First-principles data

We ran r2SCAN meta-GGA on WPd [P4/nmm] and found that its density of states within about 0.2 eV of the Fermi energy is 0.995 states/eV per atom and its average v$_{F}$ is 2.950 10⁵ m/s.
When NiGaAlO$_{4}$ [P4$_{1}$22] is calculated with r2SCAN+U+rVV10, the elastic shear modulus is 106 GPa and the Young's modulus of elasticity is 276 GPa.